Computed values

Sc₂TeSe₂ (space group Immm, no. 71)
functional: r²SCAN+rVV10 and r²SCAN
vibrational frequency with the highest IR intensity: 188 cm-1
infrared intensity I_IR of the strongest IR-active phonon: 1196 km/mol
combined IR intensity of all vibrational modes: 3264 km/mol
highest polar longitudinal optical phonon frequency: 312 cm-1

tetragonal ZrSiO₄(100)/hexagonal MnTe(101̄0) stack
functional: r²SCAN+rVV10
work per unit area to separate the interface into two free surfaces: 0.38 J m-2
shortest interatomic distance across the interface: 2.07 Å
interface dipole: -0.62 eV

ZnO (space group Cmmm, no. 65)
functional: hybrid DFT (HSE06)
calculated E_gap: 2.08 eV
observed: ZnO (phase not stated): band gap 3.2 eV (probably optical gap)

C₁₀H₂₀N₄O₄S (space group P1̄, no. 2)
functional: hybrid DFT (HSE06)
calculated direct gap E_g^dir: 4.54 eV
calculated E_gap with SO coupling: 4.53 eV

Y3BiSe6 (space group P21/m), Y vacancy, site 2e at 0.34 0.25 0.92, in the growth that favours it most
functional: r²SCAN+rVV10 with HSE06 band edges
remark: further charges may be stable
formation energy (E_F = E_g/2): 0.83 eV

glassy Se-Si (18 at.% Si, balance Se)
functional: a learned potential
mass per unit volume: 3.554 g/cm^3
number density: 30.661 atoms/nm³
⟨CN⟩: 2.363

Fe3Co4Al (space group P4/mmm)
functional: DFT (r2SCAN)
iron 3d density of states at the Fermi energy per eV per iron atom: 0.10
cobalt 3d density of states at the Fermi energy per eV per cobalt atom: 0.094
aluminum 3p density of states at the Fermi energy per eV per aluminum atom: 0.20

YAlGe (space group I4/mmm, no. 139), cadmium dopant on an aluminum site, 1-in-10 replacement
functional: TM
mean density of states in a window of roughly ±0.4 eV centred on E_F: 0.403 states/eV per atom

Ca₅In₄Ge (space group P4/mmm, no. 123)
functional: DFT (r2SCAN)
unscreened Drude plasma energy: 5.56 eV
lowest principal unscreened plasma frequency: 4.97 eV
lowest bulk plasmon energy: 11.65 eV
plasmonic quality factor −ε_1/ε_2 at 633 nm: 1.1
solar absorptivity of the opaque material: 31 %
visible light transmittance of a 10 nm film: 41 %

Au(111) on CdF2(111) (fluorite structure)
functional: r²SCAN+rVV10 with HSE06 band edges
E_c − E_F at the interface: 1.18 eV

Cd4HgS3Te2 (space group Cm), neutral Hg-on-Te antisite (next to 2 Cd and 2 Hg), 30-atom cell, from the pure elements
functional: DFT (r2SCAN)
energy of formation: 1.80 eV

UNiZn (space group P6̄2m, no. 189)
functional: DFT (r2SCAN)
DOS at the Fermi level (SOC included): 0.76 per eV per atom

largely disordered LuPt/a-HfO₂ gate stack, interfacial oxygen 7 nm⁻²
functional: DFT (r2SCAN)
remark: a learned potential made the glass
vacuum work function of the electrode cleaved from the insulator: 4.067 eV

TiFe2B4 (space group Immm)
functional: DFT (r2SCAN)
principal EFG component V_zz at the Ti site: -1.96 ×10²¹ V/m²
electric field gradient asymmetry η at the titanium nucleus: 0.32
size of the Ti NMR quadrupolar coupling C_Q: 11.7 MHz
max. NQR freq. (Ti): 2.48 MHz
principal EFG component V_zz at the Fe site: -4.17 ×10²¹ V/m²
electric field gradient asymmetry η at the iron nucleus: 0.45

Lu₂NiRhO₆ (space group P2₁/c, no. 14)
functional: hybrid DFT (HSE06)
cell volume per atom: 10.9 A^3/atom

Li2ZrTeO6 (space group R3), holes
functional: r²SCAN + SOC
Seebeck coefficient S at T = 900 K and doping concentration 1e+18 cm⁻³: 901 μV K⁻¹
Seebeck coefficient S at T = 900 K and doping concentration 1e+19 cm⁻³: 702 μV K⁻¹
Seebeck coefficient S at T = 900 K and doping concentration 1e+20 cm⁻³: 504 μV K⁻¹
Seebeck coefficient S at T = 900 K and doping concentration 1e+21 cm⁻³: 307 μV K⁻¹

anti-NiAs-type RhB
functional: HSE06 + SOC
intrinsic Seebeck coefficient along the a axis at room temperature: 2 μV K⁻¹
intrinsic Seebeck coefficient along the a axis at 600 K: 3 μV K⁻¹
intrinsic Seebeck coefficient along the a axis at 900 K: 4 μV K⁻¹
thermopower S (undoped, c direction, 300 K): -2 μV K⁻¹
thermopower S (undoped, c direction, 600 K): -4 μV K⁻¹
thermopower S (undoped, c direction, 900 K): -7 μV K⁻¹

Cs₂Hg₃Zr₂S₈ (space group P1̄, no. 2)
functional: MACE-MPA-0 (machine-learned potential)
bulk modulus B_0: 12 GPa

FeCu (space group P4/mmm, no. 123)
functional: DFT (r2SCAN)
theoretical density: 8.40 g/cm^3
energy relative to competing phases: 130 meV per atom
cohesive energy (E_coh): 4.15 eV/atom
DOS at E_F: 0.53 per eV per atom

La2AgPb (space group Fm-3m)
functional: DFT (r2SCAN)
cell volume per atom: 30.2 A^3/atom

Ba₂Cu₃ (space group R3̄m, no. 166)
functional: MACE-MPA-0 (machine-learned potential)
lowest zone-centre optic mode frequency (negative when imaginary): 56.44 cm-1

BaPtSn2 (space group R-3m)
functional: DFT (r2SCAN)
mean Bader effective charge Q_B of Ba: 1.24 e
mean Bader effective charge Q_B of Pt: -1.31 e
mean Bader effective charge Q_B of Sn: 0.03 e

C2/m NbSb2(001) on Pnma SrZnO2(100)
functional: r²SCAN+rVV10
remark: this method failed a lab check: work of separation
work per unit area to separate the interface into two free surfaces: 1.44 J m-2

TbPt2Sn (space group P63/mmc)
functional: DFT (r2SCAN)
bandwidth of hyperbolic dispersion: 0.00 eV
mean imaginary dielectric constant ε₂ due to interband transitions at wavelengths of 800 to 2500 nm: 27